Calculated properties

- UCs₂O₄ (I4/mmm): r2SCAN+rVV10 theoretical density 6.65 g/cm^3, formation energy with respect to competing phases -110 meV per atom, cohesive energy (E_coh) 5.59 eV/atom [experimental value: density 6.59 g/cm³ (ceramic, 298 K, theoretical density from X-ray lattice parameters, spark plasma sintered sample, powder XRD)]